SevenNet-0 (machine-learned potential) run on BeHg2ZnTe4 in Pmm2 finished: unit cell volume = 247.1 Å³, number of atoms in the cell = 8, volume per atom = 30.89 Å³
DFT (r2SCAN) run on Au2HfAl in Fm-3m finished: unit cell volume = 284.0 Å³, number of atoms in the cell = 16
PBE+D3(BJ) run on MoReTe4 in P-3m1 finished: unit cell volume (Z = 2) = 288.5 Å³
HSE06+D3 run on tetragonal Mn2Sb in P4/nmm (remark: D3 may have made this false) finished: unit cell volume = 123.2 Å³, number of atoms in the cell = 6
DFT (r2SCAN) run on Mg2NiRhAs2 in Pmn21 finished: unit cell volume (Z = 2) = 188.3 Å³, volume per atom = 15.69 Å³
DFT (r2SCAN) run on TiTaAl6 in P4/mmm finished: unit cell volume = 125.2 Å³, number of formula units Z = 1, volume per atom = 15.65 Å³
DFT-PBEsol run on Mg3SeTe2 in C2/m finished: unit cell volume = 573.3 Å³, number of atoms in the cell = 24, volume per atom = 23.89 Å³
r²SCAN+D3(BJ) run on HgTe in Pnma finished: unit cell volume (Z = 4) = 266.6 Å³, volume per atom = 33.32 Å³
DFT (r2SCAN) run on WOBr3 in P42/mnm finished: unit cell volume = 529.2 Å³, number of atoms in the cell = 20, volume per atom = 26.46 Å³
rigid-ion Morse (force field) run on MgZnO2 in C2/m finished: unit cell volume = 148.6 Å³, number of formula units Z = 4, volume per atom = 9.287 Å³
DFT-PBEsol run on SrCaFeGeO6 in P42/mmc finished: unit cell volume (Z = 2) = 216.7 Å³, volume per atom = 10.84 Å³
DFT-PBEsol run on 4H-ZnSe in P63mc finished: unit cell volume = 179.3 Å³, number of atoms in the cell = 8
DFT (r2SCAN) run on YZnSi in I41md finished: unit cell volume (12 atoms) = 235.3 Å³, volume per atom = 19.61 Å³
DFT (r2SCAN) run on BaPdH2 in P42/mmc finished: unit cell volume (Z = 2) = 123.7 Å³, volume per atom = 15.46 Å³
DFT-PBEsol run on Na2CdSnS4 in I-42m finished: unit cell volume (16 atoms) = 348.0 Å³
DFT (r2SCAN) run on CaLaMg2Co in P4/mmm finished: unit cell volume = 136.4 Å³, number of atoms in the cell = 5